Simulation summary

According to r²SCAN+rVV10, La$_{2}$Bi$_{7}$O$_{14}$ (space group #1) has a volume per atom of 17.2 Å3/atom.

According to r2SCAN, La$_{3}$AgZn$_{8}$ (space group #160) has a bulk elastic modulus of 62 GPa.